Calculated properties

1. H2SnTi3 (space group Ama2, no. 40): r2SCAN free-carrier plasma frequency 2.79 eV, root-mean-square Fermi velocity 2.60 ×10⁵ m/s, resistivity–mean free path product (ρλ) 17.7 ×10⁻¹⁶ Ω m², plasma frequency along the direction where it is lowest 2.69 eV, largest principal plasma frequency 2.87 eV, electrical resistivity times electron mean free path (ρ·λ) for transport along the best axis 17.1 ×10⁻¹⁶ Ω m²
2. Cs2RuCl5F (space group I4mm): r2SCAN+rVV10 Cs 5p orbital occupancy per atom 6.0, occupied Cs 5p band centre relative to the VBM -6.97 eV, Ru 4d orbital occupancy per atom 6.1, occupied Ru 4d band centre relative to the VBM -3.52 eV, Cl 3p orbital occupancy per atom 5.5, occupied Cl 3p band centre relative to the VBM -2.66 eV